First-principles data

Q: What does r2SCAN meta-GGA give for Ti6FeCo (I4/mmm)?
A: The N_3d(E_F) of Ti in states/(eV·Ti atom) is 1.04, the N_3d(E_F) of Fe in states/(eV·Fe atom) is 0.37 and the N_3d(E_F) of Co in states/(eV·Co atom) is 0.30.

Q: What does r2SCAN meta-GGA give for ordered SrIn0.5Ga0.5 (P4/mmm)?
A: The N_4d(E_F) of Sr in states/(eV·Sr atom) is 0.17, the N_5s(E_F) of In in states/(eV·In atom) is 0.020, the N_5p(E_F) of In in states/(eV·In atom) is 0.26, the N_4s(E_F) of Ga in states/(eV·Ga atom) is 0.020 and the N_4p(E_F) of Ga in states/(eV·Ga atom) is 0.21.

Q: What does r2SCAN meta-GGA give for SrAg3Ge (P4/nmm)?
A: The N_4d(E_F) of Sr in states/(eV·Sr atom) is 0.60, the N_4d(E_F) of Ag in states/(eV·Ag atom) is 0.039, the N_4s(E_F) of Ge in states/(eV·Ge atom) is 0.081 and the N_4p(E_F) of Ge in states/(eV·Ge atom) is 0.26.

Q: What does r2SCAN meta-GGA give for Eu4LuSn3S12 (Pmc21)?
A: The N_3p(E_F) of S in states/(eV·S atom) is 0.042.

Q: What does r2SCAN meta-GGA give for ScCu6Al (Pm-3)?
A: The N_3d(E_F) of Sc in states/(eV·Sc atom) is 0.31, the N_3d(E_F) of Cu in states/(eV·Cu atom) is 0.042 and the N_3p(E_F) of Al in states/(eV·Al atom) is 0.21.

Q: What does r2SCAN meta-GGA give for NdRhGe (Pnma)?
A: The N_5d(E_F) of Nd in states/(eV·Nd atom) is 0.66, the N_4d(E_F) of Rh in states/(eV·Rh atom) is 0.54, the N_4s(E_F) of Ge in states/(eV·Ge atom) is 0.032 and the N_4p(E_F) of Ge in states/(eV·Ge atom) is 0.39.

Q: What does r2SCAN meta-GGA give for LaPdAuAl2 (P4/nmm)?
A: The N_5d(E_F) of La in states/(eV·La atom) is 0.95, the N_4f(E_F) of La in states/(eV·La atom) is 0.075, the N_4d(E_F) of Pd in states/(eV·Pd atom) is 0.25, the N_5d(E_F) of Au in states/(eV·Au atom) is 0.081 and the N_3p(E_F) of Al in states/(eV·Al atom) is 0.54.

Task: estimate the r2SCAN meta-GGA result for Sc3Co4P4 (Immm).
Answer: N_3d(E_F) of Sc in states/(eV·Sc atom) 0.27, N_3d(E_F) of Co in states/(eV·Co atom) 0.63 and N_3p(E_F) of P in states/(eV·P atom) 0.13

Q: What does r2SCAN meta-GGA give for Yb2OsB6 (Pbam)?
A: The N_5d(E_F) of Yb in states/(eV·Yb atom) is 0.11, the N_4f(E_F) of Yb in states/(eV·Yb atom) is 3.00, the N_5d(E_F) of Os in states/(eV·Os atom) is 0.29 and the N_2p(E_F) of B in states/(eV·B atom) is 0.070.

Q: What does r2SCAN meta-GGA give for Ti2AgC (R-3m)?
A: The N_3d(E_F) of Ti in states/(eV·Ti atom) is 1.00, the N_4d(E_F) of Ag in states/(eV·Ag atom) is 0.097 and the N_2p(E_F) of C in states/(eV·C atom) is 0.067.

Q: What does r2SCAN meta-GGA give for Sc4RhZn3 (P4/mmm)?
A: The N_3d(E_F) of Sc in states/(eV·Sc atom) is 0.92, the N_4d(E_F) of Rh in states/(eV·Rh atom) is 0.49 and the N_3d(E_F) of Zn in states/(eV·Zn atom) is 0.019.

Task: estimate the r2SCAN meta-GGA result for Sc2Cu2P3 (C2/m).
Answer: N_3d(E_F) of Sc in states/(eV·Sc atom) 0.15, N_3d(E_F) of Cu in states/(eV·Cu atom) 0.027 and N_3p(E_F) of P in states/(eV·P atom) 0.055

Q: What does r2SCAN meta-GGA give for Au7In2Bi (Cmmm)?
A: The N_5d(E_F) of Au in states/(eV·Au atom) is 0.084, the N_5s(E_F) of In in states/(eV·In atom) is 0.11, the N_5p(E_F) of In in states/(eV·In atom) is 0.43, the N_6s(E_F) of Bi in states/(eV·Bi atom) is 0.011 and the N_6p(E_F) of Bi in states/(eV·Bi atom) is 0.64.

Q: What does r2SCAN meta-GGA give for La2MgIr3As4 (P-4m2)?
A: The N_5d(E_F) of La in states/(eV·La atom) is 0.32, the N_4f(E_F) of La in states/(eV·La atom) is 0.085, the N_5d(E_F) of Ir in states/(eV·Ir atom) is 0.43, the N_4s(E_F) of As in states/(eV·As atom) is 0.043 and the N_4p(E_F) of As in states/(eV·As atom) is 0.21.

Task: estimate the r2SCAN meta-GGA result for Zr2W2C3 (C2/m).
Answer: N_4d(E_F) of Zr in states/(eV·Zr atom) 0.36, N_5d(E_F) of W in states/(eV·W atom) 0.71 and N_2p(E_F) of C in states/(eV·C atom) 0.14

Q: What does r2SCAN meta-GGA give for Nb4GeC2P (P-6m2)?
A: The N_4d(E_F) of Nb in states/(eV·Nb atom) is 0.52, the N_4s(E_F) of Ge in states/(eV·Ge atom) is 0.021, the N_4p(E_F) of Ge in states/(eV·Ge atom) is 0.30, the N_2p(E_F) of C in states/(eV·C atom) is 0.10 and the N_3p(E_F) of P in states/(eV·P atom) is 0.11.